SrAg<sub>5</sub>(0001) on a Pd<sub>2</sub>Ge(11-21) substrate / r2SCAN+rVV10 / work of separation: 2.19 J/m² / shortest distance across: 2.53 Å / contact potential: -1.28 eV
Rb<sub>3</sub>La<sub>2</sub>CeS<sub>6</sub> in C2/m / r2SCAN+rVV10 / field gradient Vzz (La): 6.46 ×10²¹ V/m² / field gradient's asymmetry (La): 0.00 / quadrupole coupling size (La): 32.2 MHz / highest NQR line (La): 6.89 MHz
Pd<sub>5</sub>Te<sub>6</sub> in C2/m / r2SCAN meta-GGA / formation energy: -0.3 eV/atom
In<sub>2</sub>Se<sub>3</sub>S<sub>2</sub> in Cm / r2SCAN meta-GGA / shear modulus (Hill average): 17.75 GPa / Young's modulus (Hill average): 42.56 GPa / Poisson's ratio (Hill average): 0.199 / longitudinal speed of sound in a polycrystal: 3.153 km/s / transverse speed of sound in a polycrystal: 1.933 km/s
Sr6Se5 in C2/m / HSE06 hybrid DFT / electronic permittivity: 6.46 / refractive index: 2.54 / birefringence: 0.022 / reflectance below the gap: 0.190 / electronic polarisability: 55.8 Å³ per formula unit
Fe<sub>2</sub>IrPd in Pmmm / r2SCAN meta-GGA / resistivity times mean free path along worst axis: 30.2 ×10⁻¹⁶ Ω m²
Ba<sub>2</sub>SrRuO<sub>6</sub> in Fm-3m / r2SCAN meta-GGA / site moments (Ru): 1.08 μB / site moments (O): 0.06 μB
GeS<sub>2</sub> in P4<sub>2</sub>/nmc, at 600 K / r2SCAN+rVV10 / median speed (heat carriers along the best direction): 3.6 km/s / median lifetime (heat carriers along the best direction): 6.0 ps
In<sub>4</sub>NSb<sub>2</sub>As in Pm / DFT (PBEsol) / formation energy: 0.1 eV/atom
TiRh<sub>2</sub>Ga in I4/mmm / PET-OMat-S (machine-learned potential) (remark: without LO-TO splitting) / highest zone-center phonon frequency: 241 cm-1
MgBeSe<sub>2</sub> in P3m1 / r2SCAN+rVV10 / formation energy: -1.0 eV/atom
BaZnOS in Cmcm / r2SCAN meta-GGA / vibrational free energy (50 K): 38 meV/atom / vibrational free energy (100 K): 34 meV/atom / vibrational free energy (200 K): 17 meV/atom / vibrational free energy (298 K): -11 meV/atom / vibrational free energy (600 K): -137 meV/atom / vibrational free energy (1000 K): -362 meV/atom
Ti<sub>2</sub>Mo<sub>2</sub>Ru in I4/mmm / r2SCAN meta-GGA / volume: 15 Å³/atom
SrAu<sub>2</sub>Sn<sub>2</sub> in P2<sub>1</sub>/m / r2SCAN meta-GGA / elastic constant (C46): -4.5 GPa
Rb<sub>3</sub>LiPb<sub>4</sub> in Cmcm / r2SCAN shifted to the HSE06 gap / refractive index at 589 nm (along a): 3.12 / refractive index at 589 nm (along b): 4.28 / refractive index at 589 nm (along c): 3.60
Ni<sub>13</sub>Ga<sub>9</sub> in C2/m / r2SCAN meta-GGA / interband ε2 (0.5 eV): 103 / interband ε2 (0.75 eV): 67 / interband ε2 (1 eV): 49 / interband ε2 (1.25 eV): 33 / interband ε2 (1.5 eV): 23 / interband ε2 (2 eV): 12
MnInF<sub>6</sub> in P-1 / r2SCAN+U shifted to the HSE06 gap / onset of direct absorption at 1 per μm: 3.46 eV / calculated onset above band gap: 0.26 eV / onset of direct absorption at 10 per μm: 5.91 eV / direct absorption at 589 nm: 0.00 per μm / efficiency of an ideal solar cell 0.5 μm thick by direct absorption: 1.2 %
Sr3SnSe4 in P4/mmm / r2SCAN + spin-orbit coupling (remark: The undoped crystal's own electrons and holes change the coefficient by 10 μV/K or more up to 10¹⁸ per cm³ at 900 K, and the second set's often at heavier doping and lower temperature too. Those values hang on the gap, and on giving electrons and holes the same relaxation time. r2SCAN usually makes a gap too narrow. HSE06 gives these bands a gap of 0.96 eV) / undoped conductivity over relaxation time (600 K): 0.0075 ×10¹⁸ per Ω m s / undoped conductivity over relaxation time (900 K): 0.13 ×10¹⁸ per Ω m s
LiYbSb in Pnma / r2SCAN meta-GGA / formation energy: -1.1 eV/atom
SrAuIn<sub>4</sub> in Pmma / r2SCAN meta-GGA / electrons per atom (filled shells, Au 5d): 9.6 / band centre from the Fermi level (filled shells, Au 5d): -5.16 eV / electrons per atom (filled shells, In 5s): 1.3 / band centre from the Fermi level (filled shells, In 5s): -5.27 eV / electrons per atom (filled shells, In 5p): 2.1 / band centre from the Fermi level (filled shells, In 5p): -3.16 eV
Ca<sub>2</sub>Au<sub>2</sub>ZnIn<sub>3</sub> in Cm / r2SCAN meta-GGA / elastic constant (C44): 50.7 GPa / elastic constant (C55): 36.1 GPa / elastic constant (C66): 26.6 GPa / elastic constant (C15): -1.3 GPa / elastic constant (C25): 3.1 GPa / elastic constant (C35): -1.1 GPa
ZrNb<sub>5</sub>C<sub>6</sub> in C2/m, (131) surface plane / r2SCAN meta-GGA / surface energy: 1.6 J/m2
ZnHgSe<sub>2</sub> in P-4m2 / PET-OMat-S (machine-learned potential) / shear modulus (Hill average): 19.30 GPa / Young's modulus (Hill average): 51.03 GPa / elastic constant C11: 77.71 GPa / elastic constant C12: 24.08 GPa / elastic constant C13: 40.42 GPa / elastic constant C33: 64.46 GPa
La<sub>3</sub>Ru in Pnma / r2SCAN meta-GGA / phonon-limited resistivity at 300 K: 390 μΩ cm
CaGeS<sub>2</sub> in Pmc2<sub>1</sub>, at 300 K / r2SCAN meta-GGA / frequency below which heat is carried (50%): 68 cm-1 / frequency below which heat is carried (90%): 205 cm-1
La<sub>2</sub>Sc<sub>2</sub>Sn<sub>2</sub>O in I4/mmm, (103) surface plane, outermost layer ScO, subsurface Sn and, on the other side, outermost layer Sn, subsurface La<sub>2</sub>Sc / r2SCAN meta-GGA / mean surface energy: 1.18 J/m² / mean tensile surface stress averaged over directions: 0.8 N/m
Ga<sub>5</sub>As<sub>4</sub>Bi in Imm2 / DFT (PBEsol) / bulk modulus: 61 GPa
La<sub>4</sub>SnSb<sub>2</sub>Te in I-4m2 / r2SCAN+rVV10 (remark: metallic, and in good metals electrons carry most of the heat) / bulk over shear modulus: 1.78 / longitudinal sound speed: 3.95 km/s / transverse sound speed: 2.24 km/s / mean sound speed: 2.49 km/s / Debye temperature: 227 K / minimum lattice thermal conductivity: 0.44 W/(m K)
RbLa<sub>2</sub>CoO<sub>5</sub> in P4/mbm / r2SCAN+U / effective density of valence states at 300 K: 2e+20 per cm³ / distance to the next valence band of its spin: 0.00 eV / distance to the valence top of the other spin: 0.08 eV
Fe3AuO in Cmcm / r2SCAN meta-GGA / elastic constant (C11): 256 GPa / elastic constant (C12): 113 GPa / elastic constant (C13): 101 GPa / elastic constant (C22): 289 GPa / elastic constant (C23): 119 GPa / elastic constant (C33): 243 GPa
SrMoF<sub>6</sub> in P312, +0.8% biaxial strain in the (11-20) plane / DFT (PBEsol) / net magnetic moment: 0.2 μB/atom
Ag<sub>2</sub>GeS<sub>3</sub>(100) on an ErAuSn(110) substrate / r2SCAN+rVV10 / work of separation: 1.65 J/m² / shortest distance across: 2.55 Å / interface dipole: 1.41 eV